Calculated properties

1. Sm2O2S in P-3m1: perturbation theory (PBEsol) clamped-ion permittivity ε∞ used for AMSET transport calculations 5.4
2. BaPbTi2O6 in #99, temperature: 300, bands: hse06, carriers: holes, doping: 19: perturbation theory (r2SCAN) clamped-ion permittivity ε∞ used for AMSET transport calculations 5.7